First-principles data

Calculations on In on Cd's site in MgCdTe2 in I-42d (in the growth that favours it most) with r2SCAN+rVV10 with HSE06 band edges yield an E_form at the VBM (q = +1) of -1.04 eV and an E_form at the VBM (q = -1) of 3.04 eV.